Simulation summary

ZnBa2P2 [Ibam, No. 72]
functional: DFT-r2SCAN
electronic permittivity by r2SCAN: 8.45